Simulation summary

Compound, Space group, Method, Result
monoclinic SrVO6P, P21/c, DFT-r2SCAN, elastic constant (C44) 48.6 GPa; elastic constant (C55) 38.8 GPa; elastic constant (C66) 36.7 GPa; elastic constant (C15) 0.4 GPa; elastic constant (C25) -13.4 GPa; elastic constant (C35) 1.9 GPa
rhombohedral Pd2CoSc4, R-3m, DFT-r2SCAN, elastic constant (C11) 144 GPa; elastic constant (C12) 65.0 GPa; elastic constant (C13) 70.4 GPa; elastic constant (C33) 126 GPa; elastic constant (C44) 50.9 GPa; elastic constant (C14) 14.4 GPa
triclinic V2HfMgO6, P1, r2SCAN+U, elastic constant (C45) 6.2 GPa; elastic constant (C46) 3.5 GPa; elastic constant (C56) -1.1 GPa
triclinic Ca5Ge3O11, P-1, DFT-r2SCAN, elastic constant (C24) -7.9 GPa; elastic constant (C25) 7.4 GPa; elastic constant (C26) -3.9 GPa; elastic constant (C34) -10.9 GPa; elastic constant (C35) -9.8 GPa; elastic constant (C36) 5.6 GPa
monoclinic BeZnS2, Cm, DFT-r2SCAN, elastic constant (C44) 45.7 GPa; elastic constant (C55) 54.9 GPa; elastic constant (C66) 41.3 GPa; elastic constant (C15) 15.6 GPa; elastic constant (C25) -5.8 GPa; elastic constant (C35) -4.0 GPa
La2Pd4AsP3, P-4m2, DFT-r2SCAN, elastic constant (C11) 182 GPa; elastic constant (C12) 91.1 GPa; elastic constant (C13) 103 GPa; elastic constant (C33) 193 GPa; elastic constant (C44) 59.3 GPa; elastic constant (C66) 35.9 GPa
tetragonal GaZrSc2C, P4/mmm, DFT-r2SCAN, elastic constant (C11) 262 GPa; elastic constant (C12) 40.1 GPa; elastic constant (C13) 42.9 GPa; elastic constant (C33) 306 GPa; elastic constant (C44) 84.1 GPa; elastic constant (C66) 85.2 GPa
Mg3VO4, P2/c, r2SCAN+U, elastic constant (C11) 352 GPa; elastic constant (C12) 88.5 GPa; elastic constant (C13) 84.5 GPa; elastic constant (C22) 341 GPa; elastic constant (C23) 84.4 GPa; elastic constant (C33) 335 GPa
Ca3TeO4Br2, Amm2, DFT-r2SCAN, elastic constant (C44) 2.6 GPa; elastic constant (C55) 1.9 GPa; elastic constant (C66) 36.9 GPa
orthorhombic La2Te4SeS, Amm2, r2SCAN+rVV10, elastic constant (C44) 15.8 GPa; elastic constant (C55) 15.3 GPa; elastic constant (C66) 53.5 GPa
hexagonal Zr3Hf, P63/mmc, DFT-r2SCAN, elastic constant (C11) 164 GPa; elastic constant (C12) 65.2 GPa; elastic constant (C13) 63.6 GPa; elastic constant (C33) 178 GPa; elastic constant (C44) 40.7 GPa
rhombohedral Co3CrZr2, R-3m, DFT-r2SCAN, elastic constant (C11) 252 GPa; elastic constant (C12) 119 GPa; elastic constant (C13) 89.4 GPa; elastic constant (C33) 194 GPa; elastic constant (C44) 45.1 GPa; elastic constant (C14) 24.7 GPa
monoclinic LaSbS2Br2, P21/c, r2SCAN+rVV10, elastic constant (C11) 62.3 GPa; elastic constant (C12) 27.8 GPa; elastic constant (C13) 18.8 GPa; elastic constant (C22) 49.8 GPa; elastic constant (C23) 12.5 GPa; elastic constant (C33) 29.0 GPa
monoclinic Zr2CrSe4, C2/m, DFT-r2SCAN, elastic constant (C11) 95.7 GPa; elastic constant (C12) 27.8 GPa; elastic constant (C13) 32.7 GPa; elastic constant (C22) 125 GPa; elastic constant (C23) 39.2 GPa; elastic constant (C33) 106 GPa
Sc2Te3, P-31c, r2SCAN+rVV10, elastic constant (C11) 77.9 GPa; elastic constant (C12) 22.0 GPa; elastic constant (C13) 25.8 GPa; elastic constant (C33) 75.0 GPa; elastic constant (C44) 30.8 GPa; elastic constant (C15) 1.7 GPa
monoclinic PtNiS4, C2/m, r2SCAN+rVV10, elastic constant (C44) 46.1 GPa; elastic constant (C55) 32.1 GPa; elastic constant (C66) 49.0 GPa; elastic constant (C15) -23.7 GPa; elastic constant (C25) -23.8 GPa; elastic constant (C35) -52.0 GPa
orthorhombic IrUSi, Pnma, DFT-r2SCAN, elastic constant (C44) 68.0 GPa; elastic constant (C55) 66.4 GPa; elastic constant (C66) 55.0 GPa
La5Sn2O12, C2/m, DFT-r2SCAN, elastic constant (C44) 43.6 GPa; elastic constant (C55) 50.7 GPa; elastic constant (C66) 43.7 GPa; elastic constant (C15) 4.3 GPa; elastic constant (C25) 2.4 GPa; elastic constant (C35) 0.8 GPa
monoclinic Ga3CuHf2, Cm, DFT-r2SCAN, elastic constant (C44) 102 GPa; elastic constant (C55) 65.4 GPa; elastic constant (C66) 93.4 GPa; elastic constant (C15) -5.7 GPa; elastic constant (C25) 5.8 GPa; elastic constant (C35) -2.8 GPa
tetragonal Ir2CoTa, P4/mmm, DFT-r2SCAN, elastic constant (C11) 401 GPa; elastic constant (C12) 184 GPa; elastic constant (C13) 223 GPa; elastic constant (C33) 471 GPa; elastic constant (C44) 198 GPa; elastic constant (C66) 231 GPa
A15 V3Sb, Pm-3n, DFT-r2SCAN, elastic constant (C11) 349 GPa; elastic constant (C12) 107 GPa; elastic constant (C44) 68.6 GPa
rhombohedral VCrMn2Te6, R3, r2SCAN+rVV10, elastic constant (C11) 96.6 GPa; elastic constant (C12) 39.1 GPa; elastic constant (C13) 44.0 GPa; elastic constant (C33) 78.0 GPa; elastic constant (C44) 30.7 GPa; elastic constant (C14) -3.0 GPa
CdRhF6, R-3, DFT-r2SCAN, elastic constant (C11) 41.0 GPa; elastic constant (C12) 14.2 GPa; elastic constant (C13) 27.0 GPa; elastic constant (C33) 62.5 GPa; elastic constant (C44) 27.6 GPa; elastic constant (C14) -11.3 GPa
monoclinic Li2AlO4B, P21/c, DFT-r2SCAN, elastic constant (C44) 50.1 GPa; elastic constant (C55) 55.8 GPa; elastic constant (C66) 46.6 GPa; elastic constant (C15) 35.8 GPa; elastic constant (C25) 4.4 GPa; elastic constant (C35) 37.3 GPa
orthorhombic InIrLa, Pnma, DFT-r2SCAN, elastic constant (C11) 136 GPa; elastic constant (C12) 85.9 GPa; elastic constant (C13) 68.2 GPa; elastic constant (C22) 125 GPa; elastic constant (C23) 103 GPa; elastic constant (C33) 151 GPa
orthorhombic Ca3GeSe4, Pmm2, r2SCAN+rVV10 and r2SCAN, elastic constant (C11) 102 GPa; elastic constant (C12) 17.4 GPa; elastic constant (C13) 41.9 GPa; elastic constant (C22) 125 GPa; elastic constant (C23) 15.1 GPa; elastic constant (C33) 91.5 GPa
AgCuSbS4, Imma, DFT-r2SCAN, elastic constant (C11) 111 GPa; elastic constant (C12) 36.4 GPa; elastic constant (C13) 52.0 GPa; elastic constant (C22) 136 GPa; elastic constant (C23) 56.5 GPa; elastic constant (C33) 72.6 GPa
monoclinic Pt3Ge4, C2/m, DFT-r2SCAN, elastic constant (C46) -19.4 GPa
orthorhombic InTe3, Cmcm, r2SCAN+rVV10, elastic constant (C11) 74.7 GPa; elastic constant (C12) 19.8 GPa; elastic constant (C13) 58.4 GPa; elastic constant (C22) 45.7 GPa; elastic constant (C23) 17.8 GPa; elastic constant (C33) 74.4 GPa
monoclinic PdSr2Ba4, C2/m, DFT-r2SCAN, elastic constant (C46) -0.3 GPa
alpha-W2HfO8, -, DFT-r2SCAN, elastic constant (C11) 160 GPa; elastic constant (C12) 73.7 GPa; elastic constant (C44) 29.5 GPa
orthorhombic GaCa3Si3, Imm2, DFT-r2SCAN, elastic constant (C44) 33.8 GPa; elastic constant (C55) 39.6 GPa; elastic constant (C66) 45.5 GPa